Computed values

With r²SCAN, we obtain for Mg4SnGe (R-3m) a Mg root mean square displacement (1D RMSD) at 298 K of 0.107 Å, a Sn root mean square displacement (1D RMSD) at 298 K of 0.093 Å and a Ge root mean square displacement (1D RMSD) at 298 K of 0.092 Å.